* CAS2 in #165: r²SCAN rms displacement of Ca along c at 298 K 0.082 angstrom, u_rms,⊥c(Ca, 298 K) 0.087 angstrom, rms displacement of Al along c at 298 K 0.071 angstrom, u_rms,⊥c(Al, 298 K) 0.070 angstrom, rms displacement of Si along c at 298 K 0.070 angstrom, u_rms,⊥c(Si, 298 K) 0.067 angstrom
* cadmium oxide in #140: r²SCAN rms displacement of Cd along c at 298 K 0.083 angstrom, u_rms,⊥c(Cd, 298 K) 0.103 angstrom, rms displacement of O along c at 298 K 0.094 angstrom, u_rms,⊥c(O, 298 K) 0.102 angstrom
* CaMn(CO3)2 in R-3: r2SCAN+U rms displacement of Ca along c at 298 K 0.090 angstrom, u_rms,⊥c(Ca, 298 K) 0.094 angstrom, rms displacement of Mn along c at 298 K 0.093 angstrom, u_rms,⊥c(Mn, 298 K) 0.087 angstrom, rms displacement of C along c at 298 K 0.092 angstrom, u_rms,⊥c(C, 298 K) 0.083 angstrom
* stillwellite-type strontium borophosphate: r²SCAN rms displacement of O along c at 298 K 0.095 angstrom, u_rms,⊥c(O, 298 K) 0.099 angstrom
* CuSb2Xe4F20 in #82: r2SCAN+rVV10 rms displacement of F along c at 298 K 0.204 angstrom, u_rms,⊥c(F, 298 K) 0.228 angstrom
* InAlO2 in #166: r²SCAN rms displacement of In along c at 298 K 0.073 angstrom, u_rms,⊥c(In, 298 K) 0.072 angstrom, rms displacement of Al along c at 298 K 0.063 angstrom, u_rms,⊥c(Al, 298 K) 0.057 angstrom, rms displacement of O along c at 298 K 0.062 angstrom, u_rms,⊥c(O, 298 K) 0.064 angstrom
* CuAlTeS in #24: r²SCAN r.m.s. amplitude of vibration of copper parallel to the a axis at 298 K 0.139 angstrom, root-mean-square displacement of copper atoms along b at 298 K 0.133 angstrom, rms displacement of Cu along c at 298 K 0.127 angstrom, r.m.s. amplitude of vibration of aluminum parallel to the a axis at 298 K 0.097 angstrom, root-mean-square displacement of aluminum atoms along b at 298 K 0.103 angstrom, rms displacement of Al along c at 298 K 0.097 angstrom
* Cu2(AsO4)Cl in #11: r²SCAN r.m.s. amplitude of vibration of copper parallel to the a axis at 298 K 0.106 angstrom, root-mean-square displacement of copper atoms along b at 298 K 0.099 angstrom, rms displacement of Cu along c at 298 K 0.095 angstrom, r.m.s. amplitude of vibration of arsenic parallel to the a axis at 298 K 0.088 angstrom, root-mean-square displacement of arsenic atoms along b at 298 K 0.078 angstrom, rms displacement of As along c at 298 K 0.066 angstrom